When CoPtNi2 [I-4m2] is calculated with HSE06 (remark: doubtful: it includes the strain energy of another functional's geometry), the ΔE_f is -0.28 eV atom⁻¹.
We ran PET-OMat-S (machine-learned potential) on WCoFe₆ [Fmmm] and found that its ΔE_f is 0.11 eV atom⁻¹.
When Mn3RuH [P4/mmm] is calculated with r2SCAN, the ΔE_f is -0.05 eV atom⁻¹.
We ran r2SCAN+rVV10 on magnesium fluoroborate [C2/m] and found that its ΔE_f is -3.32 eV atom⁻¹.
We ran r2SCAN on La₂AgAl₃ [Cm] and found that its ΔE_f is -0.48 eV atom⁻¹.
When PbVO₂(SeO₃)F [Pbca] is calculated with r2SCAN+D4, the ΔE_f is -1.89 eV atom⁻¹.
We ran r2SCAN+U+rVV10 on K2VCl4 [I4/mmm] and found that its ΔE_f is -1.97 eV atom⁻¹.
When MgAg₂GeTe₄ [Ama2] is calculated with AM05 (remark: doubtful: it includes the strain energy of another functional's geometry), the ΔE_f is -0.17 eV atom⁻¹.
When CuPSe₃ [P4₂/mnm] is calculated with r2SCAN, the ΔE_f is -0.14 eV atom⁻¹.
When Ca2MgAg [Amm2] is calculated with r2SCAN, the ΔE_f is -0.14 eV atom⁻¹.
When TlSrMoF6 [P-31c] is calculated with r2SCAN+U, the ΔE_f is -3.04 eV atom⁻¹.
We ran r2SCAN on CsPtWO6 [Imma] and found that its ΔE_f is -1.61 eV atom⁻¹.
When Pd9ZnBi2 [P4/mmm] is calculated with r2SCAN, the ΔE_f is -0.29 eV atom⁻¹.
We ran optB86b-vdW on Pb₂MgSnS₄ [R-3m] (remark: doubtful: it includes the strain energy of another functional's geometry) and found that its ΔE_f is -0.85 eV atom⁻¹.
We ran r2SCAN on NbNi₄P₁₆ [C2/c] and found that its ΔE_f is -0.36 eV atom⁻¹.
When Pd₇Al₁₂ [Cm] is calculated with r2SCAN, the ΔE_f is -0.70 eV atom⁻¹.
We ran r2SCAN on Ni3AsP [P21/c] and found that its ΔE_f is -0.36 eV atom⁻¹.
When V₂PdLi [P4/mmm] is calculated with RPA@r2SCAN, the ΔE_f is 0.07 eV atom⁻¹.
We ran r2SCAN+rVV10 on Na₂TiSb₂Se₆ [C2/m] and found that its ΔE_f is -0.88 eV atom⁻¹.
We ran r2SCAN on CaZrGe₂O₇ [C2] and found that its ΔE_f is -2.68 eV atom⁻¹.
We ran HSE06 on Sr₄ZnAu [P4/mmm] and found that its ΔE_f is -0.20 eV atom⁻¹.
We ran LDA on WV2C3 [Amm2] (remark: doubtful: it includes the strain energy of another functional's geometry) and found that its ΔE_f is -0.14 eV atom⁻¹.
We ran r2SCAN on Mg3PtAg2 [P4/mmm] and found that its ΔE_f is -0.44 eV atom⁻¹.
We ran PBEsol on ZrAgGa [P6₃/mmc] and found that its ΔE_f is -0.37 eV atom⁻¹.
When KUSe₄ [C2/m] is calculated with r2SCAN+rVV10, the ΔE_f is -1.19 eV atom⁻¹.
When SrPtO₃ [R-3] is calculated with HSE06 (remark: doubtful: it includes the strain energy of another functional's geometry), the ΔE_f is -1.47 eV atom⁻¹.
We ran BLYP on Mg2TaCu [I4/mmm] and found that its ΔE_f is 0.19 eV atom⁻¹.
When Au₅AgSi [P4/mmm] is calculated with r2SCAN+rVV10 (remark: doubtful: it includes the strain energy of another functional's geometry), the ΔE_f is -0.03 eV atom⁻¹.
When W₂NbS₃Se₃ [Cm] is calculated with HSE06+D3(BJ) (remark: doubtful: it includes the strain energy of another functional's geometry), the ΔE_f is -0.90 eV atom⁻¹.
When stannite-type Cu₂CdSiTe₄ is calculated with PBEsol, the ΔE_f is -0.14 eV atom⁻¹.
When cementite-type Pd₃Si is calculated with MACE-MPA-0 (a learned potential that was trained on PBE), at its own relaxed structure and not DFT's, the ΔE_f is -0.61 eV atom⁻¹. As measured, it has a formation enthalpy of -252.3 kJ/mol.
When Ag₂PHSe₄ [P1] is calculated with r2SCAN, the ΔE_f is -0.12 eV atom⁻¹.